amorphous Al25O62.5Si12.5
functional: r2SCAN+rVV10
remark: a learned potential made the glass
harmonic heat capacity (100 K): 0.231 J/(g K)
harmonic heat capacity (150 K): 0.400 J/(g K)
harmonic heat capacity (200 K): 0.547 J/(g K)
harmonic heat capacity (250 K): 0.669 J/(g K)
harmonic heat capacity (300 K): 0.768 J/(g K)
harmonic heat capacity (400 K): 0.910 J/(g K)

amorphous Si0.89B0.06Al0.05O0.87N0.71
functional: r2SCAN+rVV10
remark: a learned potential made the glass
harmonic heat capacity (100 K): 0.206 J/(g K)
harmonic heat capacity (150 K): 0.359 J/(g K)
harmonic heat capacity (200 K): 0.496 J/(g K)
harmonic heat capacity (250 K): 0.615 J/(g K)
harmonic heat capacity (300 K): 0.717 J/(g K)
harmonic heat capacity (400 K): 0.871 J/(g K)

amorphous ZnO-GeO2-SiO2-In2O3 (molar ratio 43.8:31.2:20.8:4.2)
functional: r2SCAN+rVV10
remark: a learned potential made the glass
harmonic heat capacity (100 K): 0.226 J/(g K)
harmonic heat capacity (150 K): 0.326 J/(g K)
harmonic heat capacity (200 K): 0.403 J/(g K)
harmonic heat capacity (250 K): 0.464 J/(g K)
harmonic heat capacity (300 K): 0.511 J/(g K)
harmonic heat capacity (400 K): 0.576 J/(g K)

amorphous Al49Y24Hf18Zr9 oxide
functional: r2SCAN+rVV10
remark: a learned potential made the glass
harmonic heat capacity (100 K): 0.172 J/(g K)
harmonic heat capacity (150 K): 0.272 J/(g K)
harmonic heat capacity (200 K): 0.353 J/(g K)
harmonic heat capacity (250 K): 0.417 J/(g K)
harmonic heat capacity (300 K): 0.465 J/(g K)
harmonic heat capacity (400 K): 0.529 J/(g K)

amorphous Fe64B26Ta10
functional: DFT-r2SCAN
remark: a learned potential made the glass
harmonic heat capacity (100 K): 0.188 J/(g K)
harmonic heat capacity (150 K): 0.267 J/(g K)
harmonic heat capacity (200 K): 0.317 J/(g K)
harmonic heat capacity (250 K): 0.350 J/(g K)
harmonic heat capacity (300 K): 0.372 J/(g K)
harmonic heat capacity (400 K): 0.398 J/(g K)

amorphous TiO2-doped ZrO2 (16 mol% TiO2)
functional: r2SCAN+rVV10
remark: a learned potential made the glass
harmonic heat capacity (500 K): 0.574 J/(g K)
harmonic heat capacity (600 K): 0.593 J/(g K)

amorphous Ge50Se29Te21
functional: r2SCAN+rVV10
remark: a learned potential made the glass
harmonic heat capacity (100 K): 0.213 J/(g K)
harmonic heat capacity (150 K): 0.249 J/(g K)
harmonic heat capacity (200 K): 0.265 J/(g K)
harmonic heat capacity (250 K): 0.273 J/(g K)
harmonic heat capacity (300 K): 0.278 J/(g K)
harmonic heat capacity (400 K): 0.283 J/(g K)

amorphous Al0.77Hf0.17Sr0.06O1.4N0.11
functional: r2SCAN+rVV10
remark: a learned potential made the glass
harmonic heat capacity (100 K): 0.174 J/(g K)
harmonic heat capacity (150 K): 0.285 J/(g K)
harmonic heat capacity (200 K): 0.382 J/(g K)
harmonic heat capacity (250 K): 0.460 J/(g K)
harmonic heat capacity (300 K): 0.522 J/(g K)
harmonic heat capacity (400 K): 0.606 J/(g K)

Co85Nb10Zr5 glass
functional: DFT-r2SCAN
remark: a learned potential made the glass; some cells are partly ordered
harmonic heat capacity (100 K): 0.225 J/(g K)
harmonic heat capacity (150 K): 0.296 J/(g K)
harmonic heat capacity (200 K): 0.332 J/(g K)
harmonic heat capacity (250 K): 0.351 J/(g K)
harmonic heat capacity (300 K): 0.362 J/(g K)
harmonic heat capacity (400 K): 0.374 J/(g K)

amorphous Hf0.58La0.28Si0.08Ba0.06O1.45N0.24
functional: r2SCAN+rVV10
remark: a learned potential made the glass
harmonic heat capacity (500 K): 0.335 J/(g K)
harmonic heat capacity (600 K): 0.346 J/(g K)

Ca70Ti30 glass
functional: DFT-r2SCAN
remark: a learned potential made the glass; the alloy has partly unmixed
harmonic heat capacity (500 K): 0.579 J/(g K)
harmonic heat capacity (600 K): 0.582 J/(g K)

amorphous SiO2/ZnO-doped SnO2 (13 mol% SiO2 and 8 mol% ZnO)
functional: r2SCAN+rVV10
remark: a learned potential made the glass
harmonic heat capacity (100 K): 0.165 J/(g K)
harmonic heat capacity (150 K): 0.247 J/(g K)
harmonic heat capacity (200 K): 0.312 J/(g K)
harmonic heat capacity (250 K): 0.362 J/(g K)
harmonic heat capacity (300 K): 0.400 J/(g K)
harmonic heat capacity (400 K): 0.450 J/(g K)

amorphous Al71Nb29 oxide
functional: r2SCAN+rVV10
remark: a learned potential made the glass
harmonic heat capacity (500 K): 0.788 J/(g K)
harmonic heat capacity (600 K): 0.826 J/(g K)

amorphous Ta38Nb30Zr22Y10 oxide
functional: r2SCAN+rVV10
remark: a learned potential made the glass
harmonic heat capacity (500 K): 0.446 J/(g K)
harmonic heat capacity (600 K): 0.462 J/(g K)

amorphous Hf0.91Sc0.09O1.76N0.13
functional: r2SCAN+rVV10
remark: a learned potential made the glass
harmonic heat capacity (100 K): 0.116 J/(g K)
harmonic heat capacity (150 K): 0.173 J/(g K)
harmonic heat capacity (200 K): 0.219 J/(g K)
harmonic heat capacity (250 K): 0.252 J/(g K)
harmonic heat capacity (300 K): 0.277 J/(g K)
harmonic heat capacity (400 K): 0.309 J/(g K)

amorphous SnO2-Al2O3 (molar ratio 84.4:15.6)
functional: r2SCAN+rVV10
remark: a learned potential made the glass
harmonic heat capacity (500 K): 0.506 J/(g K)
harmonic heat capacity (600 K): 0.526 J/(g K)

amorphous C0.6Si0.4 (ρ = 2.815 g/cm³)
functional: r2SCAN+rVV10
remark: a learned potential made the glass
harmonic heat capacity (500 K): 1.05 J/(g K)
harmonic heat capacity (600 K): 1.13 J/(g K)

amorphous C63H22Si9N6 at 2.760 g/cm³
functional: r2SCAN+rVV10
remark: a learned potential made the glass; the glass is under strong stress
harmonic heat capacity (100 K): 0.121 J/(g K)
harmonic heat capacity (150 K): 0.266 J/(g K)
harmonic heat capacity (200 K): 0.428 J/(g K)
harmonic heat capacity (250 K): 0.594 J/(g K)
harmonic heat capacity (300 K): 0.755 J/(g K)
harmonic heat capacity (400 K): 1.04 J/(g K)

amorphous SiO2-Li2O-CaO (molar ratio 82.2:11.1:6.7)
functional: r2SCAN+rVV10
remark: a learned potential made the glass
harmonic heat capacity (100 K): 0.293 J/(g K)
harmonic heat capacity (150 K): 0.459 J/(g K)
harmonic heat capacity (200 K): 0.596 J/(g K)
harmonic heat capacity (250 K): 0.709 J/(g K)
harmonic heat capacity (300 K): 0.802 J/(g K)
harmonic heat capacity (400 K): 0.942 J/(g K)

amorphous Si0.82H0.18 (ρ = 2.341 g/cm³)
functional: r2SCAN+rVV10
remark: a learned potential made the glass
harmonic heat capacity (500 K): 0.914 J/(g K)
harmonic heat capacity (600 K): 0.947 J/(g K)

amorphous Ge48Se40Te12
functional: r2SCAN+rVV10
remark: a learned potential made the glass
harmonic heat capacity (100 K): 0.220 J/(g K)
harmonic heat capacity (150 K): 0.259 J/(g K)
harmonic heat capacity (200 K): 0.277 J/(g K)
harmonic heat capacity (250 K): 0.286 J/(g K)
harmonic heat capacity (300 K): 0.292 J/(g K)
harmonic heat capacity (400 K): 0.297 J/(g K)

Co81P19 glass
functional: DFT-r2SCAN
remark: a learned potential made the glass; some cells are partly ordered
harmonic heat capacity (100 K): 0.236 J/(g K)
harmonic heat capacity (150 K): 0.326 J/(g K)
harmonic heat capacity (200 K): 0.375 J/(g K)
harmonic heat capacity (250 K): 0.403 J/(g K)
harmonic heat capacity (300 K): 0.420 J/(g K)
harmonic heat capacity (400 K): 0.439 J/(g K)

amorphous In2O3-Al2O3 (33 mol% Al2O3, balance In2O3)
functional: r2SCAN+rVV10
remark: a learned potential made the glass
harmonic heat capacity (500 K): 0.503 J/(g K)
harmonic heat capacity (600 K): 0.520 J/(g K)

amorphous W56N39Zr5
functional: DFT-r2SCAN
remark: a learned potential made the glass
harmonic heat capacity (100 K): 0.0994 J/(g K)
harmonic heat capacity (150 K): 0.130 J/(g K)
harmonic heat capacity (200 K): 0.152 J/(g K)
harmonic heat capacity (250 K): 0.168 J/(g K)
harmonic heat capacity (300 K): 0.180 J/(g K)
harmonic heat capacity (400 K): 0.195 J/(g K)

amorphous Zr78La22 oxide
functional: r2SCAN+rVV10
remark: a learned potential made the glass
harmonic heat capacity (100 K): 0.174 J/(g K)
harmonic heat capacity (150 K): 0.267 J/(g K)
harmonic heat capacity (200 K): 0.337 J/(g K)
harmonic heat capacity (250 K): 0.388 J/(g K)
harmonic heat capacity (300 K): 0.424 J/(g K)
harmonic heat capacity (400 K): 0.469 J/(g K)

amorphous Hf67Al33 oxide
functional: r2SCAN+rVV10
remark: a learned potential made the glass
harmonic heat capacity (100 K): 0.125 J/(g K)
harmonic heat capacity (150 K): 0.192 J/(g K)
harmonic heat capacity (200 K): 0.248 J/(g K)
harmonic heat capacity (250 K): 0.292 J/(g K)
harmonic heat capacity (300 K): 0.325 J/(g K)
harmonic heat capacity (400 K): 0.368 J/(g K)

amorphous Ta2O5-Bi2O3-Al2O3 (molar ratio 61:29:10)
functional: r2SCAN+rVV10
remark: a learned potential made the glass
harmonic heat capacity (100 K): 0.129 J/(g K)
harmonic heat capacity (150 K): 0.184 J/(g K)
harmonic heat capacity (200 K): 0.226 J/(g K)
harmonic heat capacity (250 K): 0.258 J/(g K)
harmonic heat capacity (300 K): 0.282 J/(g K)
harmonic heat capacity (400 K): 0.313 J/(g K)

amorphous SiO2-Na2O-Li2O (molar ratio 66.7:23.3:10)
functional: r2SCAN+rVV10
remark: a learned potential made the glass
harmonic heat capacity (500 K): 1.08 J/(g K)
harmonic heat capacity (600 K): 1.14 J/(g K)

amorphous Al2O3-HfO2-ZrO2 (molar ratio 24.2:46:29.8)
functional: r2SCAN+rVV10
remark: a learned potential made the glass
harmonic heat capacity (100 K): 0.144 J/(g K)
harmonic heat capacity (150 K): 0.229 J/(g K)
harmonic heat capacity (200 K): 0.300 J/(g K)
harmonic heat capacity (250 K): 0.354 J/(g K)
harmonic heat capacity (300 K): 0.395 J/(g K)
harmonic heat capacity (400 K): 0.449 J/(g K)

amorphous HfO2-SiO2-Sc2O3 (molar ratio 60.5:31.4:8.1)
functional: r2SCAN+rVV10
remark: a learned potential made the glass
harmonic heat capacity (500 K): 0.430 J/(g K)
harmonic heat capacity (600 K): 0.449 J/(g K)

amorphous N47Mo36Si17
functional: DFT-r2SCAN
remark: a learned potential made the glass
harmonic heat capacity (100 K): 0.146 J/(g K)
harmonic heat capacity (150 K): 0.229 J/(g K)
harmonic heat capacity (200 K): 0.295 J/(g K)
harmonic heat capacity (250 K): 0.347 J/(g K)
harmonic heat capacity (300 K): 0.386 J/(g K)
harmonic heat capacity (400 K): 0.438 J/(g K)

amorphous Al2O3-La2O3-HfO2 (molar ratio 29.2:24.6:46.2)
functional: r2SCAN+rVV10
remark: a learned potential made the glass
harmonic heat capacity (100 K): 0.153 J/(g K)
harmonic heat capacity (150 K): 0.228 J/(g K)
harmonic heat capacity (200 K): 0.287 J/(g K)
harmonic heat capacity (250 K): 0.332 J/(g K)
harmonic heat capacity (300 K): 0.366 J/(g K)
harmonic heat capacity (400 K): 0.409 J/(g K)